DFT results

TiW [Fd-3m] by r2SCAN meta-GGA -> average titanium spin moment with its induced spin polarisation included 0.83 μB
ReAlSi [P4/nmm, #129] by r2SCAN meta-GGA -> theoretical lowest direct bandgap 1.31 eV